Computed values

FeNiP2S6 (C2); rev-vdW-DF2; volume of the conventional unit cell: 369.0 Å³; number of formula units Z: 2; volume per atom: 18.45 Å³
W2CuCS2 (P3m1); HSE12s; unit cell volume (6 atoms): 85.43 Å³
BaScF5 (P4/mmm); PET-MAD-S 1.6 (machine-learned potential); unit cell volume: 90.28 Å³; number of formula units Z: 1; volume per atom: 12.90 Å³
Cu2SiSe3 (Cmc21); HSE06 hybrid DFT; unit cell volume (24 atoms): 505.2 Å³; volume per atom: 21.05 Å³
AgInTe2 (Pna21); r2SCAN meta-GGA; unit-cell volume: 545.5 Å³; number of atoms in the cell: 16; volume per atom: 34.10 Å³
BaCaNb2O6 (P4/mmm); DFT (PBEsol); unit cell volume: 131.0 Å³; number of formula units Z: 1; volume per atom: 13.10 Å³
Cd2HgO3 (R-3m); SevenNet-l3i5 (machine-learned potential); unit cell volume (hexagonal axes): 287.6 Å³; number of atoms in the cell: 18; volume per atom: 15.98 Å³
Hf2CAs (P63/mmc); BEEF-vdW; unit cell volume: 127.7 Å³; number of atoms in the cell: 8
TaCu3 (P4/mmm); r2SCAN meta-GGA; conventional cell volume: 52.56 Å³; number of atoms in the cell: 4
CsBr2 (C2/m); HSE06 hybrid DFT; unit cell volume (Z = 4): 579.4 Å³
GaB3P4 (P-43m); DFT (PBEsol); volume of the unit cell: 108.4 Å³; number of atoms in the cell: 8
Cd3SSe2 (R3); Stillinger-Weber (force field); conventional cell volume (hexagonal axes, 36 atoms): 961.4 Å³
TaReSi4 (P6422); r2SCAN meta-GGA; unit-cell volume: 243.5 Å³; number of atoms in the cell: 18
BiO2 (Pna21); r2SCAN+rVV10; cell volume: 348.2 Å³; number of atoms in the cell: 24
AuIn2 (P63/mmc); r2SCAN+SOC; cell volume: 139.5 Å³; number of atoms in the cell: 6; volume per atom: 23.24 Å³
CaSrHf2O6 (Amm2); MACE-MPA-0 (machine-learned potential); cell volume (20 atoms): 283.3 Å³